Computed values

Within PBEsol, Sc2Zr2Ag in I4/mmm is found to have a lowest zone-centre optic mode frequency (negative when imaginary) of 82.65 cm⁻¹.

Sm<sub>9</sub>Ga<sub>4</sub>(001) surface in I4/m, No. 87 (Sm<sub>9</sub>Ga<sub>4</sub> termination above Sm<sub>9</sub>Ga<sub>4</sub>) was studied in r2SCAN, where its perpendicular relaxation of the outermost gallium atoms away from the slab's central plane equals -0.20 Å.

Within PBEsol, Ir3Au in Cmmm is found to have an EPC constant λ of 0.573 and a 300 K electron mean free path of 3.598 nm.

Within r²SCAN with HSE06 band edges, hydrogen in an interstitial position in ZnSnP<sub>14</sub> in Pnma, No. 62 is found to have a (+/-) defect level above the top of the valence band of 1.40 eV and a (+/-) defect level below the bottom of the conduction band of 0.49 eV.

Within HSE06, YRu<sub>2</sub>SiP in I4mm, No. 107 is found to have a theoretical VBM–CBM gap of 0.00 eV.

A beryllium-for-aluminum substitution in calcium titanate-type MgAl<sub>2</sub>O<sub>4</sub> was studied in r²SCAN with HSE06 band edges (remark: further charges may be stable), where its emission linewidth at 300 K for electron capture by the 0 charge state equals 0.86 eV.

Ga<sub>4</sub>GeSb<sub>2</sub>Se in I-42m, No. 121 was studied in HSE06, where its theoretical VBM–CBM gap equals 0.65 eV.

Within r²SCAN+rVV10, RbPrSe2 in R-3m (remark: 4f levels left out) is found to have a rate of change of the band gap with pressure of -51.0 meV/GPa, a theoretical band gap volume deformation potential of 1.93 eV, a theoretical logarithmic volume derivative of the minimum direct bandgap of 2.13 eV and a bulk modulus (K) of 37.8 GPa.

Ag<sub>2</sub>Ga<sub>3</sub> in C2/c, No. 15 was studied in r2SCAN, where its intensity reflection coefficient at 450 nm equals 74 %, its intensity reflection coefficient at 550 nm equals 74 %, its intensity reflection coefficient at 633 nm equals 76 % and its intensity reflection coefficient at 650 nm equals 76 %.

Ta3Mo5 in Imm2 (at 8 GPa) was studied in PBEsol, where its density of electronic states g(E) within roughly 0.2 eV on either side of the Fermi level equals 0.473 states/eV per atom.

Within r²SCAN+rVV10 with HSE06 band edges, a fluorine-for-tellurium substitution in CuIn<sub>3</sub>P<sub>2</sub>Te<sub>2</sub> in P-4m2, No. 115 is found to have a (+/-) defect level above the top of the valence band of 0.65 eV and a (+/-) defect level below the bottom of the conduction band of 0.16 eV.

Within r2SCAN, LiB<sub>2</sub>PO<sub>6</sub> in C2/c, No. 15 is found to have a formation energy relative to the convex hull of 45 meV/atom, a cohesive energy per atom of 5.93 eV per atom and a mass density of 2.94 g/cm3.

Within r²SCAN+rVV10, Fe2P-type Pd<sub>2</sub>Si (11-21) covered by tetragonal TiAl (101) is found to have a work of interfacial separation of 3.61 J m⁻², a shortest interatomic distance across the interface of 2.47 Å and a work function difference (TiAl minus Pd<sub>2</sub>Si) of -0.62 eV.

K<sub>2</sub>P<sub>2</sub>S<sub>6</sub> in Immm, No. 71 was studied in r²SCAN+rVV10, where its main component V<sub>zz</sub> of the EFG tensor at K equals 0.95 ×10²¹ V/m², its electric field gradient asymmetry η at the potassium nucleus equals 0.46, its abs(C<sub>Q</sub>) for K equals 1.38 MHz, its K NQR frequency ν<sub>NQR</sub> (highest line) equals 0.716 MHz, its main component V<sub>zz</sub> of the EFG tensor at P equals -4.94 ×10²¹ V/m² and its electric field gradient asymmetry η at the phosphorus nucleus equals 0.50.

Within r2SCAN, Ba<sub>4</sub>Zr<sub>2</sub>SnTeO<sub>12</sub> in R3, No. 146 is found to have a mass density of 6.49 g/cm3, an energy above the lowest-energy combination of other phases of 74 meV/atom and a cohesive energy per atom of 5.83 eV per atom.

Within r2SCAN, AlNb<sub>3</sub>O<sub>9</sub> in C2/c, No. 15 is found to have a heat of formation of -2.83 eV per atom.

Mg<sub>2</sub>Ni<sub>7</sub>Al<sub>12</sub> in P-6, No. 174 was studied in r2SCAN, where its ρλ figure of merit along the worst transport axis equals 28.8 ×10⁻¹⁶ Ω m².

Within r2SCAN, La5Cu in P4/mmm is found to have a magnetic moment per atom of 0.00 μB per atom.

an a-Al<sub>0.6</sub>Si<sub>0.4</sub>O<sub>1.03</sub>N<sub>0.44</sub>/InP stack was studied in dielectric-dependent PBE0 (remark: a learned potential made the glass; this method failed its lab check), where its theoretical insulator band gap equals 6.298 eV.

CaAs<sub>2</sub> in Cmcm, No. 63 was studied in r2SCAN, where its main component V<sub>zz</sub> of the EFG tensor at Ca equals -0.71 ×10²¹ V/m², its electric field gradient asymmetry η at the calcium nucleus equals 0.02, its abs(C<sub>Q</sub>) for Ca equals 0.703 MHz and its Ca NQR frequency ν<sub>NQR</sub> (highest line) equals 0.151 MHz.

O in P42/mnm was studied in HSE06+D3(BJ) (remark: doubtful: it relaxed to a cell whose proportions differ from the given one's by over 8%), where its volume equals 19.2 Å^3/atom.

Within r²SCAN shifted to the HSE06 gap, K<sub>4</sub>As<sub>2</sub>O<sub>7</sub> in C2/c, No. 15 is found to have a refractive index at 589 nm at 35° to the c axis of 1.57, a n (E ∥ b, λ = 589 nm) of 1.59 and an index of refraction at 29° to the a-axis for a wavelength of 589 nm of 1.59.

Ba<sub>3</sub>Au<sub>2</sub> in R-3c, No. 167 was studied in r2SCAN, where its CIELAB lightness equals 84, its CIELAB a* (+ red, − green) equals 0.00, its CIE b* equals 6 and its CIELAB chroma C* equals 6.

Within r2SCAN, MoNi<sub>4</sub> in I4/m, No. 87 is found to have a λ<sub>ep</sub> of 0.31, a percentage of the electron-phonon coupling constant λ from the three lowest branches of 27 %, a superconducting transition temperature of 0.00 K, a superconducting critical temperature T<sub>c</sub> (anisotropic calculation) of 0.00 K, a renormalized Sommerfeld coefficient γ<sub>0</sub>(1 + λ<sub>ep</sub>) of 18 mJ/(K² mol of formula units) and a total DOS at the Fermi level (both spins) of 1.19 per eV per atom.

MoMnRh<sub>2</sub> in I4/mmm, No. 139 was studied in r2SCAN, where its ⟨V<sub>Bader</sub>⟩(Mo) equals 13.8 Å^3, its ⟨V<sub>Bader</sub>⟩(Mn) equals 10.5 Å^3 and its ⟨V<sub>Bader</sub>⟩(Rh) equals 16.1 Å^3.

Within PET-OMAD-S (machine-learned potential), ordered W<sub>0.0625</sub>Mo<sub>0.9375</sub> in Pm-3m, No. 221 is found to have a volume of 15.4 Å^3/atom.

A nickel-for-palladium substitution (site 3 of 3) in Pt<sub>3</sub>Pd<sub>5</sub> in R-3m, No. 166 (1 out of 20) was studied in HISS, where its spin polarisation in the vicinity of the Fermi level equals -60.82 %, its net spin magnetization integrated over the cell equals 16.91 μB and its maximum spin magnetic moment on a single atom equals 1.556 μB.

Within r2SCAN, Ag3Au3Zn10 in P-62m is found to have an Im ε<sub>inter</sub> at ħω = 3 eV of 8.5 and an Im ε<sub>inter</sub> at ħω = 5 eV of 3.0.

Within r²SCAN+rVV10, Rb<sub>5</sub>InS<sub>4</sub> in P2<sub>1</sub>/m, No. 11 is found to have a mean Bader effective charge Q<sub>B</sub> of Rb of 0.79 e, a mean Bader effective charge Q<sub>B</sub> of In of 1.27 e and a mean Bader effective charge Q<sub>B</sub> of S of -1.30 e.

Within r2SCAN, Sr<sub>2</sub>ScF<sub>7</sub> in P2<sub>1</sub>/c, No. 14 is found to have a one-dimensional r.m.s. amplitude of vibration of strontium atoms at 0 K of 0.040 Å, a one-dimensional r.m.s. amplitude of vibration of scandium atoms at 0 K of 0.041 Å and a one-dimensional r.m.s. amplitude of vibration of fluorine atoms at 0 K of 0.063 Å.

LaMgSi<sub>2</sub> in I4<sub>1</sub>/amd, No. 141 was studied in r2SCAN, where its maximum phonon energy equals 56 meV.

PbFeGe<sub>3</sub>O<sub>7</sub>(OH)<sub>2</sub>·H<sub>2</sub>O in P2<sub>1</sub>/m, No. 11 was studied in r²SCAN+U shifted to the HSE06 gap, where its RI (long-wavelength limit) equals 1.88, its ε<sub>inf</sub> equals 3.53, its refractive index at 589 nm equals 1.92, its birefringence Δn at long wavelengths equals 0.027, its birefringence at a wavelength of 589 nm equals 0.034 and its Abbe no. equals 31.